TlTaSe3 (Pnma) | r²SCAN+SOC | valence spin splitting: 0.00 meV | valence spin splitting coefficient α: 0.00 eV Å | conduction spin splitting: 0.00 meV | conduction spin splitting coefficient α: 0.00 eV Å
Li3LaBi2 (P-3m1) | DFT (r2SCAN) | bulk over shear modulus: 1.36 | longitudinal sound speed: 3.45 km/s | transverse sound speed: 2.10 km/s | mean sound speed: 2.32 km/s | Debye temperature: 238 K | minimum lattice thermal conductivity: 0.50 W/(m K)